Computed values

| compound | symmetry | method | remark | total spin moment per formula unit [μB] |
|---|---|---|---|---|
| orthorhombic LaNiB | Cmce | r2SCAN meta-GGA | - | 0.00 |
| orthorhombic HgTa2Se4 | Imm2 | r2SCAN+rVV10 | - | 0.00 |
| cubic Li2LaSn | Fm-3m | r2SCAN meta-GGA | - | 0.00 |
| tetragonal LiMn2AgN | P4/mmm | r2SCAN meta-GGA | - | 0.00 |
| C14 TiCr2 | - | BLYP | - | 0.00 |
| tetragonal AgScTe2 | I-42d | r2SCAN+rVV10 | - | 0.00 |
| tetragonal Nd2BiO | P4/nmm | r2SCAN meta-GGA | 4f moments left out | 0.00 |
| monoclinic CsVS2O6 | Cc | r2SCAN meta-GGA | another spin order may be lower | 2.0 |